DFT results

Q: What does PBEsol give for ZnTl₂GeS₄ [I4̄2m]?
A: The hole mass (harmonic mean over directions) is 0.644 m_e.

Task: estimate the HSE06+D3(BJ) result for 4Hb-TaS2 [P63/mmc] (-1% biaxial strain in the (0001) plane).
Answer: density of states within about 0.4 eV of the Fermi level 0.396 states/eV per atom, energy relative to the unstrained cell 3.237 meV/atom and mean in-plane stress, positive in tension -2.910 GPa

Task: estimate the r2SCAN result for RuHfCa₂O₆ [P2₁/c].
Answer: plasma frequency 0.42 eV, rms Fermi velocity 1.10 ×10⁵ m/s, resistivity times mean free path 352 ×10⁻¹⁶ Ω m², lowest plasma frequency 0.39 eV, highest plasma frequency 0.46 eV and resistivity times mean free path along best axis 290 ×10⁻¹⁶ Ω m²

Task: estimate the HSE06 result for a (001)-oriented surface of CdBaO₂ [Pnma] (6.0 Å thick film).
Answer: computed band gap 3.1 eV

Q: What does r²SCAN+rVV10 give for Sn₁₁AsS₂₄ [R3̄]?
A: The shear modulus is 22 GPa and the Young's modulus is 55 GPa.

Task: estimate the r2SCAN result for Al₂Cu₄Ti₃ [I4/mmm].
Answer: bulk modulus 138 GPa

Task: estimate the r2SCAN result for BiAgCa [P6₃mc] (at 6 gigapascals).
Answer: volume 24 Å³ per atom

Q: What does r2SCAN give for a (001)-oriented surface of TiCdLi₂O₄ [I4̄2m]?
A: The surface energy is 0.8 J/m².

Q: What does r²SCAN+rVV10 give for ErO₂H₂Br [P2₁/m] (remark: 4f levels left out)?
A: The energy above hull is 0.0 meV/atom and the density is 6.38 g/cm³.

Task: estimate the r2SCAN result for Bi₃Cs₃Se₅S [Cm].
Answer: energy of formation -0.9 eV per atom

Task: estimate the DD-RSH-CAM result for the point defect V_O in Nd₄Na₅Si₄O₁₆F [I4̄] (8g (0.05, 0.18, 0.22)) (remark: further charges may be stable; 4f levels left out).
Answer: transition level above valence band (+2/0) 5.42 eV and transition level below conduction band (+2/0) 3.02 eV

Q: What does r2SCAN give for V₄P₃ [C2/m]?
A: The mean Bader basin volume (V) is 9.9 Å³ and the mean Bader basin volume (P) is 18.0 Å³.